Pd2SeS [P42/m] was studied in r2SCAN+rVV10, where its unit-cell volume equals 590.1 Å³ and its number of atoms in the cell equals 32.
Within WC, D03 GaFe3 is found to have a unit cell volume of 185.6 Å³ and a number of atoms in the cell of 16.
Within r2SCAN+rVV10, InCs4SbCl12 [P4/mmm] is found to have a volume of the unit cell of 543.8 Å³, a number of formula units Z of 1 and a volume per atom of 30.21 Å³.
SrYFe2O5 [P4/mmm] was studied in r2SCAN+rVV10, where its volume of the conventional unit cell equals 108.7 Å³ and its number of atoms in the cell equals 9.
Within r2SCAN, Ga6Ni4Ba [P-6m2] is found to have a unit cell volume of 172.3 Å³ and a number of atoms in the cell of 11.
MgTaF6 [Fm-3m] was studied in r2SCAN, where its unit cell volume equals 493.7 Å³ and its number of atoms in the cell equals 32.
NbCrF6 [I4/m] was studied in r2SCAN+U, where its volume of the conventional unit cell (16 atoms) equals 261.1 Å³ and its volume per atom equals 16.32 Å³.
CeLaNa2Se4 [P2/m] was studied in r2SCAN+rVV10, where its cell volume V equals 221.8 Å³, its number of atoms in the cell equals 8 and its volume per atom equals 27.73 Å³.